monoclinic SnSb₂O₆ (#15) was studied in r²SCAN, where its density equals 6.616 g/cm^3, its average nearest-neighbor distance ⟨dNN⟩ equals 1.977 Å, its lattice parameter a equals 17.20 Å, its lattice parameter b equals 4.851 Å, its lattice parameter c equals 5.515 Å and its ∠(a, c) of the conventional cell equals 90.83 degrees.

tetragonal ordered ScBiTe₀.₅Se₀.₅ (#99) was studied in PET-MAD-S 1.6 (machine-learned potential), where its ΔH_mix relative to ScBiTe (P4/nmm) and ScBiSe (P4/nmm) equals 18.66 meV per atom.

Within r2SCAN+rVV10, monoclinic thorium tritelluride (#11) is found to have a dE_g/dP of -194 meV/GPa, a calculated band-gap deformation potential dE_g/d ln V of 4.96 eV, a calculated derivative of the smallest direct gap with respect to ln V of 4.89 eV and a bulk modulus under hydrostatic loading of 25.6 GPa.

Within r²SCAN, a neutral Ru-on-Hf antisite (13-fold site) in Hf6RuIn2 (P-62m) (27-atom cell) is found to have an average displacement of first-nearest-neighbor atoms away from the defect site of -0.035 Å and a max. displacement of host atoms of 0.179 Å.

orthorhombic LiAcTh₂N₄ (#63) was studied in r2SCAN shifted to the HSE06 gap, where its static index of refraction (electronic only) equals 2.62, its optical permittivity ε_opt equals 6.87, its real part of the complex refractive index at 589 nm equals 2.87, its long-wavelength Δn equals 0.144, its Δn at 589 nm equals 0.357 and its optical absorption edge at 1 μm⁻¹ (direct transitions only) equals 2.13 eV.

Within r2SCAN+U, orthorhombic CeAmZr₂O₇ (#74) is found to have a magnetisation μ0M of 0.53 T.

cubic WTlCl₆ (#216) was studied in GGA-PBEsol, where its density of states N(E) averaged over approximately EF ± 0.2 eV equals 0.975 states/eV per atom, its VRH shear modulus G equals 4.70 GPa, its Young's modulus (Voigt–Reuss–Hill average) equals 12.57 GPa, its stiffness matrix element C11 equals 16.35 GPa, its stiffness matrix element C12 equals 11.17 GPa and its stiffness matrix element C44 equals 7.00 GPa.

Lu on Sn's site in Lu2Sn2O7 (Fd-3m) was studied in r2SCAN with HSE06 band edges (remark: further charges may be stable), where its no. of unpaired electrons for defect charge 0 equals 1 and its no. of unpaired electrons for defect charge -1 equals 0.00.

rhombohedral Lu₂Zr₃S₉ (#166) was studied in r²SCAN, where its high-frequency dielectric constant ε∞ (r2SCAN) equals 7.02.

CaNi4As2 (P42/mnm) was studied in r²SCAN, where its calcium 3d density of states at the Fermi energy per eV per calcium atom equals 0.33, its nickel 3d density of states at the Fermi energy per eV per nickel atom equals 0.84, its arsenic 4s density of states at the Fermi energy per eV per arsenic atom equals 0.026 and its arsenic 4p density of states at the Fermi energy per eV per arsenic atom equals 0.47.

Within r2SCAN with spin–orbit coupling, tetragonal MnCoGa₂ (#123) is found to have a Co orbital moment for magnetization along the c axis of 0.055 Bohr magnetons and a Co orbital moment for magnetization along the a axis of 0.077 Bohr magnetons.

A N-on-Al antisite defect in orthorhombic ordered Ga₀.₂₅Al₀.₇₅N (#31) (position 2a, x/a = 0, y/b = 0.83, z/c = 0.5) was studied in HSE, where its E(-4/-3) - E_VBM equals 4.79 eV and its E_CBM - E(-4/-3) equals 0.18 eV.

Within phonons alone in r2SCAN, at 300 K, hexagonal V₂ZnC (#194) is found to have a r2SCAN electron mean free path at room temperature, including any spin-orbit correction of 5.6 nm and a phonon contribution to the electrical resistivity at room temperature of 57.02 micro-ohm cm.

trigonal Mg₂Hf₂PdCdB₆ (#156) was studied in r²SCAN, where its shear modulus equals 89 GPa and its Young's modulus equals 222 GPa.

cubic barium fluoride (#225) was studied in PET-MAD-S 1.6 (machine-learned potential), where its bulk modulus K equals 61 GPa. Experimentally, it has a bulk modulus of 58.12 GPa (fluorite, single crystal, 298 K, adiabatic, from single-crystal constants, ultrasonic pulse).

Within r2SCAN+rVV10, hexagonal ordered ZrI₁.₅Br₁.₅ (#189) is found to have a conduction-band effective mass parallel to the ab plane of 1.1 m_e and a conduction-band effective mass along c of 3.3 m_e.

Within r²SCAN, 6H-Ba₃EuRu₂O₉ (at T = 300 K) is found to have a lattice thermal conductivity of 1.1 W/m·K, a lattice contribution to thermal conductivity in the isotopically pure limit of 1.2 W/m·K, a lattice thermal conductivity at a grain size of 100 nm of 1.1 W/m·K, a thermal diffusivity of the lattice of 0.50 mm²/s, an isochoric volumetric heat capacity of 2.31 MJ/(m³ K) and a Cv-weighted anharmonic phonon linewidth as % of frequency of 4.2.

Within r²SCAN, cubic ZrFe₄Ir (#216) is found to have an ωp of 3.30 eV, an RMS Fermi velocity of 2.69 ×10⁵ m/s, a ρ0λ product of 13.9 ×10⁻¹⁶ Ω m² and a spin polarization of the current of 19 %.

Within r2SCAN+rVV10, C8H24FeN2Se10Sn4 (I-4) is found to have a calculated direct gap Eg^dir of 0.75 eV and a calculated band gap including spin-orbit coupling of 0.66 eV.

Within r2SCAN+rVV10, tetragonal BaLa₂MnSe₅ (#140) is found to have a u_rms,∥c(Se, 298 K) of 0.112 Å and an rms vibrational amplitude of selenium in a direction perpendicular to c at 298 K of 0.112 Å.

Within GGA-PBEsol, V substituting for Si in Si2CN4 (Pc) (1 in 8) (remark: doubtful: it relaxed to a cell whose proportions differ from the given one's by over 8%) is found to have a substitutional energy of 1.83 eV.

Within r²SCAN, orthorhombic VFeAs₂ (#26) is found to have a number of electrons in occupied 4p states per As atom of 3.8 and a centroid of the occupied As 4p PDOS (EF = 0) of -3.81 eV.

triclinic Mg₃Fe₂O₅ (#2) was studied in r2SCAN+U, where its E(VB) − E(VB−1) in the spin channel of the valence-band maximum equals 0.33 eV.

Within r2SCAN+rVV10, ZnGa₂Se₄(100) [I4̄] covered by Sr₂TiO₄(001) [I4/mmm] is found to have a work of separation of 0.32 J/m², a shortest interatomic distance across the interface of 2.97 Å and an interface dipole potential of -0.73 eV.

Within r²SCAN, orthorhombic TiMnAl (#38) is found to have a resistivity × MFP, worst axis of 26.6 ×10⁻¹⁶ Ω m² and a spin polarization of the current of 31 %.

chalcopyrite copper gallium sulfide (#122) was studied in PBEsol+D3(BJ), where its strong-absorption edge at α = 10 × 10⁴ cm⁻¹ equals 2.095 eV, its reflectance at 589 nm equals 32.39 %, its real part of the complex refractive index at 589 nm equals 3.571, its Im(ñ) at 589 nm equals 0.482, its real part of the complex refractive index at 193 nm equals 2.492 and its Im(ñ) at 193 nm equals 2.140. In experiments on it, the refractive index is 2.67 (chalcopyrite).

Within HSE, SrMg2Bi2 (P-3m1) is found to have a calculated energy gap of 1.07 eV.

tetragonal Lu₃Ru₂Al (#123) (under biaxial strain of -2.4% in the (001) plane) was studied in PBEsol+DMFT, where its calculated energy gap equals 0.00 eV.

Within r²SCAN, chlorapatite (Ca₅(PO₄)₃Cl) (#176) is found to have a frequency of the strongest IR mode of 1026 cm⁻¹, an intensity of the strongest infrared line of 4336 km/mol, a total integrated IR intensity of 13086 km/mol and a highest polar longitudinal optical phonon frequency of 1129 cm⁻¹.

Within r2SCAN and r2SCAN+rVV10, orthorhombic ordered W₀.₅Mo₀.₅Se₂ (#35) is found to have a refractive index na (E ∥ a) of 3.885, a n (E ∥ b) of 2.473 and a nc of 3.855.

tetragonal Hf₃FeRu₂ (#123) was studied in r²SCAN, where its heat of formation equals -0.62 eV per atom.

LaGaIrO6 (P-31c) was studied in r²SCAN, where its average La Bader charge equals 2.30 e, its average Ga Bader charge equals 2.00 e, its average Ir Bader charge equals 2.30 e and its average O Bader charge equals -1.10 e.